Calculated properties

formula  space group  case  method  result
GeSi  C2/m  at 300 K  DFT-r2SCAN  a-axis phonon thermal conductivity κph 36 W/mK; κL along b 58 W/mK; κph ∥ c 42 W/mK
Cs2NaAlCl6  Fm-3m  -  r²SCAN+rVV10  DOS effective mass md* of the conduction band 0.46 m_0; CB effective density of states at room temperature 7.7e+18 per cm³; energy separation to the next conduction band 1.86 eV; effective hole mass 2.4 m_0; valence band DOS mass 8.4 m_0; Nv at room temperature 6.1e+20 per cm³
Fe₃Pt₂Ni  C2/m  at a pressure of 6 GPa  DFT-PBEsol  longest Ni bond length in the first coordination shell 2.619 angstrom; volume strain εV -2.493 %
Ba₂TiMoO₆  I4/mmm  -  r²SCAN+U  Ti quadrupolar coupling constant CQ (absolute value) 15.3 MHz; max. NQR freq. (Ti) 3.28 MHz; Vzz(Mo) -9.19 ×10²¹ V/m²; Mo quadrupolar asymmetry parameter ηQ 0.00; Mo quadrupolar coupling constant CQ (absolute value) 4.89 MHz; max. NQR freq. (Mo) 1.47 MHz